At the r2SCAN meta-GGA level, BaMg5Au3 (No. 63) shows an E_form of -0.54 eV/atom.
At the r2SCAN meta-GGA level, Na2BiAtO6 (No. 14) shows a conduction-band effective mass of 0.46 m0.